formula & symmetry & method & total magnetic moment [μB/formula unit] \\
\hline
Mn$_3$WSc$_2$ & C2/m & DFT (r2SCAN) & 0.00 \\